tetragonal LiRuAs [No. 129] by DFT (r2SCAN) => avg. Bader vol. (Li) 3.8 Å3, avg. Bader vol. (Ru) 18.5 Å3, avg. Bader vol. (As) 26.9 Å3
monoclinic LiAc2TcO6 [No. 14] by DFT (r2SCAN) => avg. Bader vol. (Li) 2.8 Å3, avg. Bader vol. (Ac) 20.2 Å3, avg. Bader vol. (Tc) 9.2 Å3, avg. Bader vol. (O) 12.6 Å3
orthorhombic MgV2O4 [No. 57] by r2SCAN+U => avg. Bader vol. (Mg) 4.8 Å3, avg. Bader vol. (V) 7.7 Å3, avg. Bader vol. (O) 11.8 Å3
orthorhombic Sr3Pd2Ag [No. 62] by DFT (r2SCAN) => avg. Bader vol. (Sr) 22.4 Å3, avg. Bader vol. (Pd) 39.3 Å3, avg. Bader vol. (Ag) 28.5 Å3
orthorhombic La6PtAg5 [No. 65] by DFT (r2SCAN) => avg. Bader vol. (La) 24.2 Å3, avg. Bader vol. (Pt) 32.3 Å3, avg. Bader vol. (Ag) 29.6 Å3
Tl2CrUCl8 [P-1] by r2SCAN+U+rVV10 => avg. Bader vol. (Tl) 30.7 Å3, avg. Bader vol. (Cr) 12.2 Å3, avg. Bader vol. (U) 19.1 Å3, avg. Bader vol. (Cl) 30.9 Å3
cubic Th(BH4)3 [No. 226] by DFT (r2SCAN) => avg. Bader vol. (Th) 20.8 Å3, avg. Bader vol. (B) 3.7 Å3, avg. Bader vol. (H) 9.8 Å3
monoclinic Na3LiZnTeO6 [No. 5] by DFT (r2SCAN) => avg. Bader vol. (Na) 7.7 Å3, avg. Bader vol. (Li) 3.1 Å3, avg. Bader vol. (Zn) 9.1 Å3, avg. Bader vol. (Te) 8.6 Å3, avg. Bader vol. (O) 14.4 Å3
monoclinic Bi(HSeO3)(SeO3) [No. 9] by r2SCAN+rVV10 => avg. Bader vol. (Bi) 18.8 Å3, avg. Bader vol. (H) 1.5 Å3, avg. Bader vol. (Se) 16.0 Å3, avg. Bader vol. (O) 14.8 Å3
monoclinic MnTiSe3 [No. 12] by DFT (r2SCAN) => avg. Bader vol. (Mn) 12.0 Å3, avg. Bader vol. (Ti) 9.8 Å3, avg. Bader vol. (Se) 29.9 Å3
tetragonal CaRhZnGe2 [No. 119] by DFT (r2SCAN) => avg. Bader vol. (Ca) 13.7 Å3, avg. Bader vol. (Rh) 21.1 Å3, avg. Bader vol. (Zn) 14.3 Å3, avg. Bader vol. (Ge) 20.8 Å3
orthorhombic MgMnO3 [No. 62] by r2SCAN+U => avg. Bader vol. (Mg) 4.7 Å3, avg. Bader vol. (Mn) 6.5 Å3, avg. Bader vol. (O) 11.4 Å3
monoclinic BeSn2F6 [No. 15] by r2SCAN+rVV10 => avg. Bader vol. (Be) 1.3 Å3, avg. Bader vol. (Sn) 22.2 Å3, avg. Bader vol. (F) 14.7 Å3
monoclinic C17H19NO2 [No. 9] by r2SCAN+rVV10 => avg. Bader vol. (C) 10.0 Å3, avg. Bader vol. (H) 6.5 Å3, avg. Bader vol. (O) 15.1 Å3, avg. Bader vol. (N) 9.9 Å3
C20H15NO3 [P-1] by r2SCAN+rVV10 => avg. Bader vol. (C) 10.1 Å3, avg. Bader vol. (H) 5.9 Å3, avg. Bader vol. (O) 17.1 Å3, avg. Bader vol. (N) 14.0 Å3
tetragonal Fr3KPo2 [No. 115] by r2SCAN+rVV10 => avg. Bader vol. (Fr) 49.6 Å3, avg. Bader vol. (K) 28.1 Å3, avg. Bader vol. (Po) 73.6 Å3
triclinic Ti4Ta2WMo2 [No. 2] by DFT (r2SCAN) => avg. Bader vol. (Ti) 11.4 Å3, avg. Bader vol. (Ta) 18.5 Å3, avg. Bader vol. (W) 23.7 Å3, avg. Bader vol. (Mo) 21.5 Å3
orthorhombic Gd2OSe2 [No. 62] by DFT (r2SCAN) => avg. Bader vol. (Gd) 16.6 Å3, avg. Bader vol. (O) 13.0 Å3, avg. Bader vol. (Se) 33.7 Å3
tetragonal Pd2PtAu9 [No. 123] by DFT (r2SCAN) => avg. Bader vol. (Pd) 15.3 Å3, avg. Bader vol. (Pt) 17.3 Å3, avg. Bader vol. (Au) 17.2 Å3
monoclinic CrU2Se6 [No. 14] by DFT (r2SCAN) => avg. Bader vol. (Cr) 10.3 Å3, avg. Bader vol. (U) 19.7 Å3, avg. Bader vol. (Se) 27.0 Å3
monoclinic K6HBr3Cl2 [No. 12] by r2SCAN+rVV10 => avg. Bader vol. (K) 22.3 Å3, avg. Bader vol. (H) 26.6 Å3, avg. Bader vol. (Br) 46.2 Å3, avg. Bader vol. (Cl) 39.5 Å3
monoclinic RbBiCuCl6 [No. 5] by r2SCAN+U+rVV10 => avg. Bader vol. (Rb) 28.9 Å3, avg. Bader vol. (Bi) 20.6 Å3, avg. Bader vol. (Cu) 11.1 Å3, avg. Bader vol. (Cl) 33.3 Å3
orthorhombic MnPt2Ga2 [No. 59] by DFT (r2SCAN) => avg. Bader vol. (Mn) 11.5 Å3, avg. Bader vol. (Pt) 21.6 Å3, avg. Bader vol. (Ga) 13.6 Å3
triclinic W2O2(PO4)(P2O7) [No. 2] by r2SCAN+U => avg. Bader vol. (W) 9.6 Å3, avg. Bader vol. (P) 2.8 Å3, avg. Bader vol. (O) 16.2 Å3